DFT results

Q: What does r²SCAN+rVV10 give for rhombohedral Te$_{2}$Se (R3m) (+2.4% (0001) biaxial strain)?
A: The volume is 31.8 Å³/atom.

Task: estimate the r2SCAN result for hexagonal Ca$_{3}$SbBO$_{3}$ (P6$_{3}$/mmc) (at a temperature of 300 K).
Answer: median free path (heat carriers) 23 nm, median speed (heat carriers) 3.1 km/s and median lifetime (heat carriers) 7.5 ps

Task: estimate the SevenNet-l3i5 (machine-learned potential) result for tetragonal Ta$_{4}$AuIn$_{3}$ (P4/mmm).
Answer: lowest optical phonon at the zone centre (negative if imaginary) 32.18 cm⁻¹

Q: What does r²SCAN+rVV10 give for melt-quenched amorphous Se$_{85}$As$_{15}$ (remark: a learned potential made the glass)?
A: The harmonic heat capacity (500 K) is 0.313 J/(g K) and the harmonic heat capacity (600 K) is 0.314 J/(g K).

Task: estimate the r²SCAN+rVV10 result for orthorhombic KCe$_{2}$AgSe$_{4}$ (Cmcm).
Answer: band centre from the valence band top (filled shells, Ce 4f) -0.23 eV, electrons per atom (filled shells, Se 4p) 4.7 and band centre from the valence band top (filled shells, Se 4p) -2.77 eV

Q: What does r²SCAN with HSE06 band edges give for a C-for-P substitution (C$_{P}$) in rhombohedral ZnAlPSe (R3m)?
A: The transition level above valence band (0/-1) is 0.09 eV and the transition level below conduction band (0/-1) is 2.82 eV.

Task: estimate the LAK result for rhodochrosite (MnCO3) (R-3c).
Answer: bulk modulus 113 GPa
Experimentally, it has a bulk modulus of 107 GPa.

Q: What does r2SCAN give for monoclinic Tm$_{2}$Cr$_{2}$C$_{3}$ (C2/m)?
A: The bulk modulus is 163 GPa.

Task: estimate the r²SCAN+rVV10 with HSE06 band edges result for a vacancy on the Cs sublattice (V$_{Cs}$) in orthorhombic Cs$_{2}$Te$_{2}$ (Pbam) (optimal growth conditions for forming the defect) (remark: further charges may be stable).
Answer: formation energy with Fermi level in mid gap 0.31 eV

Q: What does r2SCAN give for a dilute Cu impurity in orthorhombic LiYbSb (Pnma) (remark: it replaces Li)?
A: The heat of solution at saturation is 0.18 eV and the change of volume is -8.2 Å³ per solute atom.

Task: estimate the r²SCAN+U shifted to the HSE06 gap result for monoclinic K$_{2}$PbUBr$_{8}$ (P2/m).
Answer: calculated onset above band gap 0.70 eV, onset of direct absorption at 10 per μm 4.89 eV and direct absorption at 589 nm 0.00 per μm

Q: What does r2SCAN give for monoclinic Hf$_{3}$Pd$_{2}$Pt (P2$_{1}$/m)?
A: The resistivity times mean free path along worst axis is 23.5 ×10⁻¹⁶ Ω m².